* CuPt-ordered Ga₀.₅In₀.₅Sb (space group R3m, rhombohedral): PBE cell volume V (hexagonal axes, 12 atoms) 402.8 Å³
* ordered BaTe₀.₅Se₂.₅ (space group Cm, monoclinic): r2SCAN+rVV10 cell volume V (16 atoms) 492.8 Å³
* Ti₂WB₄ (space group Imm2, orthorhombic): r2SCAN cell volume V (Z = 2) 133.0 Å³, volume per atom 9.500 Å³
* SrLaYBiSe₆ (space group P2₁/c, monoclinic): r2SCAN cell volume V 1112 Å³, number of atoms in the cell 40
* Pt₄CuAl (space group P2₁/m, monoclinic): r2SCAN cell volume V 343.9 Å³, number of atoms in the cell 24
* CsMgAgTe2 (space group Cmme): PBEsol cell volume V 693.2 Å³, number of formula units Z 4, volume per atom 34.66 Å³
* Hf₃Ge₂ (space group P6₃/mmc, hexagonal): PET-OMAD-S (machine-learned potential) cell volume V 216.4 Å³, number of formula units Z 2
* Ti₂Co₄Al₃ (space group P3̄m1, trigonal): LDA (remark: doubtful) cell volume V (9 atoms) 107.7 Å³
* Cr₆RuCoN₂ (space group P4/mmm, tetragonal): SevenNet-l3i5 (machine-learned potential) cell volume V 107.5 Å³, number of formula units Z 1
* Ti₄Co₇Ge₆ (space group Im3̄m, cubic): MACE-MPA-0 (machine-learned potential) cell volume V (Z = 2) 450.3 Å³
* ordered Si₀.₈₇₅Ge₀.₁₂₅ (space group P4̄3m, cubic): GFN1-xTB (tight binding) cell volume V 178.3 Å³, number of atoms in the cell 8, volume per atom 22.28 Å³
* PdSe (space group P6₃mc, hexagonal): LDA cell volume V (Z = 2) 82.59 Å³
* InTe (space group Fm-3m): PBE+D3(BJ) cell volume V (Z = 4) 236.1 Å³, volume per atom 29.51 Å³
* InGa₄As₃Sb₂ (space group Cm, monoclinic): PBEsol cell volume V 522.6 Å³, number of formula units Z 2
* BeZnS2 (space group I-42d): PET-OMat-S+D3(BJ) (machine-learned potential) cell volume V (16 atoms) 263.3 Å³
* TaNbTe5 (space group Pm): PBE cell volume V 252.8 Å³, number of atoms in the cell 7, volume per atom 36.11 Å³
* CeUH₂Cl₄ (space group P6̄m2, hexagonal): r2SCAN+rVV10 cell volume V (8 atoms) 173.3 Å³, volume per atom 21.66 Å³
* HgZnNCl (space group P3m1): PET-OMat-S+D3(BJ) (machine-learned potential) cell volume V (Z = 1) 84.02 Å³
* Ge₂C (space group I4̄m2, tetragonal): r2SCAN cell volume V 181.0 Å³, number of formula units Z 4, volume per atom 15.09 Å³
* WSSe (space group P6̄m2, hexagonal): LDA cell volume V 110.1 Å³, number of formula units Z 2, volume per atom 18.35 Å³
* MgLaPdSi₂ (space group F222, orthorhombic): HISS cell volume V (Z = 4) 383.3 Å³, volume per atom 19.16 Å³
* hexagonal Pd₂Si: PET-MAD-S 1.6 (machine-learned potential) cell volume V 127.2 Å³, number of atoms in the cell 9
* Ni-diopside (CaNiSi₂O₆): r2SCAN cell volume V (40 atoms) 435.6 Å³, volume per atom 10.89 Å³
* Sr(N₃)₂ (space group Fddd, orthorhombic): PBE cell volume V (Z = 8) 871.9 Å³
* Rb3Zr2I7 (space group P2/m): r2SCAN+rVV10 cell volume V 1919 Å³, number of atoms in the cell 48, volume per atom 39.98 Å³
* fluorite MgF₂: PET-MAD-S 1.6 (machine-learned potential) cell volume V 118.9 Å³, number of atoms in the cell 12
* Ba₆SSe₃Te₂ (space group C2/m, monoclinic): PET-OMAD-S+D3(BJ) (machine-learned potential) cell volume V 848.9 Å³, number of atoms in the cell 24, volume per atom 35.37 Å³
* Bi4TeS5 (space group Pmn21): r2SCAN+rVV10 cell volume V (20 atoms) 536.2 Å³
* Sr₂AuP (space group R3̄m, rhombohedral): LDA cell volume V (hexagonal axes, Z = 3) 346.4 Å³
* CsK3H4 (space group I4/mmm): r2SCAN+rVV10 cell volume V 397.9 Å³, number of formula units Z 2
* InTi₂Mo (space group P4/mmm, tetragonal): vdW-DF3-opt2 cell volume V 68.55 Å³, number of atoms in the cell 4, volume per atom 17.14 Å³
* CoPd5Si3 (space group I-4m2): PET-OMat-S (machine-learned potential) cell volume V (Z = 2) 270.8 Å³, volume per atom 15.04 Å³